DFT results

According to HSE06, K₄Cu₃F₁₀ (I4/mmm) has a computed E_gap of 0.25 eV.
At the r2SCAN level, CmFe₂AsN (Cmcm) shows a computed E_gap of 0.00 eV.